First-principles data

HISS gives the Ag-Al compound Ag2Al in Cm a density of states within about 0.2 eV of the Fermi energy of 0.235 states/eV per atom.

DFT-r2SCAN gives hafnium iridium gallium germanide (Hf3Ir3GaGe2) in P-62m a Ga-site V_zz of -7.90 ×10²¹ V/m² and an electric field gradient asymmetry η at the gallium nucleus of 0.00.

DFT-r2SCAN gives zirconium titanium germanide (ZrTiGe) in P4/nmm (spin polarization neglected) an incompressibility of 134 GPa.

DFT-r2SCAN predicts that iridarsenite (IrAs2) in P21/c has a 44 component of the elastic stiffness tensor in Voigt notation of 101 GPa, a 55 component of the elastic stiffness tensor in Voigt notation of 93.8 GPa, a 66 component of the elastic stiffness tensor in Voigt notation of 119 GPa, a 15 component of the elastic stiffness tensor in Voigt notation of 13.6 GPa, a 25 component of the elastic stiffness tensor in Voigt notation of -19.6 GPa and a 35 component of the elastic stiffness tensor in Voigt notation of -29.9 GPa.

r²SCAN+rVV10 gives GdO2H2Br in P21/m a m_e* (DOS) of 48 m0, an electron effective density of states (Nc) at 300 K of 8.4e+21 per cm³, a spacing of the two lowest conduction bands in the spin channel of the CBM of 0.00 eV, a hole mass of 1.4 m0, a valence-band density-of-states effective mass of 2.3 m0 and a valence-band effective DOS at 300 K of 8.7e+19 per cm³.

r²SCAN+DMFT at 600 K with a fixed double counting gives Pd3B in Pnma a DMFT magnetic-ion character of the band-edge states (lesser of the two edge values, 0 if there is no gap or a broad band defines it) of 0.00 %.

r²SCAN + spin-orbit coupling gives p-type carriers in barium strontium germanide (BaSrGe) in Pnma (remark: The undoped crystal's own electrons and holes change the coefficient by 10 μV/K or more up to 10¹⁸ per cm³ at 300 K, up to 10¹⁹ at 600 K and up to 10²⁰ at 900 K, and the second set's often at heavier doping and lower temperature too. Those values, of which some even have their sign reversed, hang on the gap, and on giving electrons and holes the same relaxation time. r2SCAN usually makes a gap too narrow. HSE06 gives these bands a gap of 0.36 eV) a S at carrier concentration 1e+18 cm⁻³ and T = 300 K of 363 uV/K, a S at carrier concentration 1e+19 cm⁻³ and T = 300 K of 196 uV/K and a S at carrier concentration 1e+20 cm⁻³ and T = 300 K of 64 uV/K.

r²SCAN+rVV10 gives cesium thallium bromide (CsTlBr4) in P212121 a phonon cutoff frequency of 210 cm^-1, a frequency of the highest longitudinal optical (LO) mode at the Γ point of 210 cm^-1, a mean vibrational frequency of 82 cm^-1, a Debye temperature from the mean phonon frequency of 158 K, a widest phononic band gap of 78 cm^-1 and an energy of zero-point lattice vibrations of 15.3 meV per atom.

r²SCAN + spin-orbit coupling gives the Y-Co-Ga compound Y3Co6Ga2 in Im-3m a μ_orb of Y (spins ∥ a) of -0.006 μ_B and a μ_orb of Co (spins ∥ a) of 0.071 μ_B.

DD-RSH-CAM predicts that a vacant cadmium site (Va_Cd) in PtCdGeO5 in C2/c (remark: further charges may be stable) has a trap level E_t − E_v (1−/2−) of 1.91 eV and a trap depth E_c − E_t (1−/2−) of 1.50 eV.

DFT-r2SCAN gives Sc2Ti4Ni3N3 in C2/c a formation energy from the elements of -1.19 eV/atom.

DFT-r2SCAN predicts that the (10-11) surface of SrZnPdF6 in P312 (ending in F over F and Pd, from the bulk band edges) has a surface ionization potential of 6.75 eV.